First-principles data

HSE06 + spin-orbit coupling gives Sr5Sb3F in I4/mcm, #140 a undoped conductivity over relaxation time (600 K) of 0.00036 ×10¹⁸ per Ω m s and a undoped conductivity over relaxation time (900 K) of 0.016 ×10¹⁸ per Ω m s.